Simulation summary

r²SCAN gives trigonal AlInO6W [P-31c, no. 163] (T = 600 K) a phonon thermal conductivity of 4.1 W/m-K, a lattice thermal conductivity κ$_l$ in the absence of isotopic disorder of 4.1 W/m-K, a κ$_L$ at 100 nm grain size of 3.2 W/m-K, a thermal diffusivity due to phonons of 1.2 mm²/s, an isochoric heat capacity Cv of 3.43 MJ/(m³ K) and a heat-capacity-weighted mean anharmonic linewidth relative to frequency (%) of 3.9.

r²SCAN predicts that rubidium tetrafluoroaluminate [Pmmn] (at 300 K) has a phononic part of the thermal conductivity for heat flow along the crystallographic a axis of 3.9 W/m-K, a κ$_{lat}$ (b axis) of 4.0 W/m-K and a c-axis phonon thermal conductivity k$_{ph}$ of 1.1 W/m-K.

r²SCAN predicts that RbAu(SeO$_4$)$_2$ [C2/m] (at 300 K) has a phononic part of the thermal conductivity for heat flow along the crystallographic a axis of 0.59 W/m-K and a c-axis phonon thermal conductivity k$_{ph}$ of 0.39 W/m-K.

r²SCAN predicts that the rubidium lutetium oxide RbLuO$_2$ [R$\bar{3}$m] (at 300 K) has a phononic part of the thermal conductivity for heat flow along the crystallographic a axis of 11 W/m-K, a κ$_{lat}$ (b axis) of 11 W/m-K and a c-axis phonon thermal conductivity k$_{ph}$ of 5.1 W/m-K.